DFT results

| compound | symmetry | functional | remark | result |
|---|---|---|---|---|
| Bi8Zr3Ti5O28 | P1 | r2SCANh | - | calculated minimum vertical gap between the valence and conduction bands 3.94 eV; calculated band gap with SOC 3.51 eV; crystal density 7.30 g/cc; formation energy with respect to competing phases 29 meV atom⁻¹ |
| orthorhombic Al3Ti | Pmmm | SG4 | doubtful | average electron speed at the Fermi level 3.797 10⁵ m/s |